{"formula": "BaB4S7", "sg": "#31", "case": "temperature: 300 K", "xc": "r2SCAN", "frequency below which heat is carried in 100 nm grains (50%) [cm-1]": 127, "frequency below which heat is carried in 100 nm grains (90%) [cm-1]": 320}
{"formula": "BiIr2SbSe2", "sg": "P21", "xc": "r2SCAN", "volume [Å³ per atom]": 21}
{"formula": "SnNi3", "sg": "#221", "case": "keeping the Ni3Fe lattice", "xc": "SevenNet-l3i5 (machine-learned potential)", "bulk modulus [GPa]": 369}
{"formula": "CuPd5Ni4", "sg": "#83", "xc": "r2SCAN", "largest atomic moment [μB]": 0.95, "magnetisation [T]": 0.44, "size of the spin polarisation at Fermi level [%]": 74, "lead of parallel spins over the best other order [meV per magnetic atom]": 29}
{"formula": "NaGeP", "sg": "#156", "xc": "PBEsol", "remark": "doubtful; without LO-TO splitting", "highest zone-center phonon [cm⁻¹]": 362}
{"formula": "CrMgP4O12", "sg": "#15", "xc": "r2SCAN+U", "formation energy [eV per atom]": -2.5}
{"formula": "PrLaO2Te", "sg": "#107", "xc": "r2SCAN", "electron effective mass [electron masses]": 2.70}
{"formula": "AlCaSiH", "sg": "#156", "case": "temperature: 600 K", "xc": "r2SCAN", "lattice thermal conductivity (a) [W/(m K)]": 4.2, "lattice thermal conductivity (b) [W/(m K)]": 4.2}
{"formula": "ordered Hg0.5Zn0.5S", "sg": "#8", "case": "Zn vacancy, 2a position with (x, y, z) = (0.75, 0, 0.24)", "xc": "r2SCAN with HSE06 band edges", "remark": "further charges may be stable", "zero phonon line (hole capture at charge +1) [eV]": 0.82, "classical barrier to nonradiative capture (hole capture at charge +1) [eV]": 0.01}
{"formula": "Rh2FeSr4O9", "sg": "#150", "xc": "r2SCAN+U", "energy above hull [meV/atom]": 0.0, "density [g/cm³]": 5.85}
{"formula": "TaCu3Te2Se2", "sg": "#35", "case": "hole carriers", "xc": "HSE06+SOC", "highest power factor over relaxation time (300 K) [×10¹⁰ W/(m K² s)]": 4.9, "highest power factor over relaxation time (600 K) [×10¹⁰ W/(m K² s)]": 18, "highest power factor over relaxation time (900 K) [×10¹⁰ W/(m K² s)]": 33}
{"formula": "α-cristobalite-structured SiO2(001) with a Pt(001) overlayer", "xc": "r2SCAN+rVV10", "spacing [Å]": 1.48}
{"formula": "lithium tetrafluoroaurate", "sg": "#15", "case": "Cl incorporated on the F sublattice, Wyckoff site 8f, x = 0.13, y = 0.34, z = 0.18, optimal growth conditions for forming this defect", "xc": "r2SCAN with HSE06 band edges", "formation energy with Fermi level at valence band top (charge 0) [eV]": 0.97}
{"formula": "ordered In0.5Ga0.5Y2Sb3", "sg": "#8", "xc": "r2SCAN", "lattice constant a [Å]": 15.53, "lattice constant b [Å]": 4.898, "lattice constant c [Å]": 11.07, "density [g/cm³]": 5.014, "mean distance to the nearest neighbour [Å]": 2.876, "β of the conventional cell [°]": 90.32}
{"formula": "PdRuLa2", "sg": "#123", "xc": "r2SCAN", "colour CIELAB (L*)": 80, "colour CIELAB (a*)": -2, "colour CIELAB (b*)": 4, "colour CIELAB (C*)": 4}
{"formula": "UAg2Cs2S4", "sg": "#12", "xc": "r2SCAN+rVV10", "site moments (U) [μB]": 1.95}